DFT results

YNiCo [Imma]
functional: PBEsol
volume of the unit cell: 175.6 Å³
number of atoms in the cell: 12

Ba3WAs4 [P-421c]
functional: r2SCAN
volume of the unit cell (Z = 2): 519.8 Å³

HfTa2ZrSi4 [Pmm2]
functional: PET-OMat-S (machine-learned potential)
volume of the unit cell: 136.6 Å³
number of formula units Z: 1
volume per atom: 17.07 Å³

Sm2Pd2Cd [P4/mbm]
functional: r2SCAN
volume of the unit cell (Z = 2): 228.5 Å³

KLaO2 [P63/mmc]
functional: SevenNet-l3i5 (machine-learned potential)
volume of the unit cell (8 atoms): 152.3 Å³

Fr2EuF4 [I4/mmm]
functional: r2SCAN
volume of the unit cell (14 atoms): 348.9 Å³

Al(SO4)(OH) [C2/c]
functional: PBE
volume of the unit cell: 329.9 Å³
number of atoms in the cell: 32
volume per atom: 10.31 Å³

ThGeO4 [I41/a]
functional: r2SCAN
volume of the unit cell: 306.5 Å³
number of formula units Z: 4

HfTiMnIr [P4mm]
functional: MACE-MPA-0 (machine-learned potential)
volume of the unit cell: 60.79 Å³
number of atoms in the cell: 4

Ag3NbTe3S [R3m]
functional: r2SCAN
volume of the unit cell (hexagonal axes): 754.0 Å³
number of atoms in the cell: 24

WReO6 [P4/mbm]
functional: MACE-MPA-0 (machine-learned potential)
volume of the unit cell: 221.5 Å³
number of formula units Z: 2
volume per atom: 13.84 Å³

K2NiF4-type Sr2MnO4
functional: r²SCAN+U
volume of the unit cell: 179.3 Å³
number of atoms in the cell: 14

SiTa [I-4m2]
functional: PET-OMAD-S (machine-learned potential)
volume of the unit cell (Z = 2): 65.78 Å³

Y2RhPt [Fm-3m]
functional: r2SCAN
volume of the unit cell (Z = 4): 328.3 Å³

Cs2Cr2USe6 [C2/m]
functional: r²SCAN+rVV10
volume of the unit cell (22 atoms): 649.9 Å³

Mn2PBr [P3m1]
functional: optB88-vdW
volume of the unit cell (4 atoms): 86.43 Å³

Nb4MoSi3 [I4/mcm]
functional: SevenNet-l3i5 (machine-learned potential)
volume of the unit cell: 510.1 Å³
number of atoms in the cell: 32
volume per atom: 15.94 Å³

In2SeCl4 [I4/mmm]
functional: PBEsol
volume of the unit cell (Z = 2): 411.4 Å³

Au3AsSSe3 [Cm]
functional: PET-OMat-S (machine-learned potential)
volume of the unit cell (16 atoms): 408.3 Å³

1T-VS2
functional: rev-vdW-DF2
volume of the unit cell: 49.98 Å³
number of atoms in the cell: 3

Cu2ZrCl6 [C2]
functional: r²SCAN+rVV10
volume of the unit cell: 403.9 Å³
number of formula units Z: 2

Cs2HfI6 [Fm-3m]
functional: revTPSS
volume of the unit cell (36 atoms): 1659 Å³

CaSnBi2O8 [Immm]
functional: r2SCAN
volume of the unit cell (48 atoms): 668.1 Å³
volume per atom: 13.92 Å³

LaSnGe [Cmcm]
functional: r2SCAN
volume of the unit cell: 330.6 Å³
number of formula units Z: 4
volume per atom: 27.55 Å³

HfNbF6 [Fm-3m]
functional: r2SCAN
remark: doubtful: a missing or small moment may come from starting with too little spin, or none
volume of the unit cell (32 atoms): 567.8 Å³

Zr4CSb4 [I4/mmm]
functional: PET-OMAD-S (machine-learned potential)
volume of the unit cell: 537.7 Å³
number of formula units Z: 2

NbB4 [P63/mmc]
functional: LDA
volume of the unit cell (10 atoms): 84.95 Å³

La2C2P4ClF [Pm]
functional: PBEsol
volume of the unit cell (Z = 1): 207.7 Å³

In4AlN4As [Imm2]
functional: SevenNet-l3i5 (machine-learned potential)
volume of the unit cell (Z = 2): 340.5 Å³

Zn4Se3Te [Cm]
functional: r2SCAN
volume of the unit cell: 386.8 Å³
number of formula units Z: 2

Zr2ZnGa5 [I4/mmm]
functional: r2SCAN
volume of the unit cell (16 atoms): 267.8 Å³

HfNbSi2C4 [P3m1]
functional: r²SCAN-L
volume of the unit cell (Z = 1): 101.6 Å³
volume per atom: 12.71 Å³